Simulation summary

tetragonal CsO2 | r2SCAN+D4 | spin moment of O 0.31 μB